Task: estimate the DFT-PBEsol result for a neutral hafnium vacancy (site 1 of 4) in orthorhombic Hf4Nb2TiC7 (space group Imm2) (28-atom cell, from the pure elements).
Answer: formation enthalpy 8.07 eV